[r2SCAN and r2SCAN+rVV10] Ba5In4Te4S7 in Imm2 (remark: signs depend on the cell's orientation): electronic contribution to the Pockels coefficient r23 = -0.98 pm/V, electronic contribution to the Pockels coefficient r42 = -1.01 pm/V, electronic contribution to the Pockels coefficient r33 = 1.39 pm/V, electronic contribution to the Pockels coefficient r13 = -0.06 pm/V, electronic contribution to the Pockels coefficient r51 = -0.07 pm/V
[r2SCAN + spin-orbit coupling] Ba2GeAs2 in P21/c, monoclinic, electrons (remark: The undoped crystal's own electrons and holes change the coefficient by 10 μV/K or more up to 10¹⁸ per cm³ at 600 K and up to 10¹⁹ at 900 K, and the second set's often at heavier doping and lower temperature too. Those values hang on the gap, and on giving electrons and holes the same relaxation time. r2SCAN usually makes a gap too narrow. HSE06 gives these bands a gap of 0.91 eV): maximum power factor divided by relaxation time at 300 K = 13 ×10¹⁰ W/(m K² s), maximum power factor divided by relaxation time at 600 K = 24 ×10¹⁰ W/(m K² s), maximum power factor divided by relaxation time at 900 K = 31 ×10¹⁰ W/(m K² s)
[DFT-r2SCAN] KLiBeF4 in P63: bulk modulus K = 38 GPa
[DFT-PBEsol] TiTaC in P21/m, monoclinic: theoretical VBM–CBM gap = 0.00 eV
[DFT-r2SCAN] Ga5O7(OH) in P63mc, hexagonal: CBM effective mass = 0.28 m₀
[r2SCAN + spin-orbit coupling] Fe3Pd2Pt2 in C2/m: κ (magnetic hardness) = 1.37, upper bound on (BH)_max = 323 kJ/m³, spin magnetization μ₀M = 1.27 T
[AM05] SrMgAg5 in I-4m2, tetragonal: N(E) within ~0.2 eV of E_F = 0.392 states/eV per atom
[r2SCAN+rVV10] Ba4BiAsO in I4mm, tetragonal: convex hull distance ΔE_hull = 0.0 meV/atom, energy of cohesion = 4.25 eV atom⁻¹, D_calc = 5.74 g/cm^3, SOC-corrected formation energy = -1.767 eV atom⁻¹
[r2SCAN+rVV10] Mo(110) on a thortveitite-type Y2Si2O7(110) substrate (remark: this method failed a lab check: a work of adhesion's change between two substrates): ideal work of separation (W_sep) = 1.24 J m⁻², work of adhesion (capped at twice the metal surface energy) = 1.24 J m⁻², Young contact angle θ_Y = 129 °
[r2SCAN+U+rVV10] CsMnPuCl6 in P312, trigonal: Mn–Cl nearest-neighbor distance = 2.55 Å, Pu–Cl nearest-neighbor distance = 2.72 Å, Cs–Cl nearest-neighbor distance = 3.43 Å
[r2SCAN+SOC] americium(II) iodide in P21/c, monoclinic, (0 0 1) slab, 7.6-Å-thick slab: surface EA = 3.85 eV
[r2SCAN, of the electrons alone, at long wavelengths] GaGeTe in R-3m: optical anisotropy Δn = 0.446, real part of the refractive index = 3.225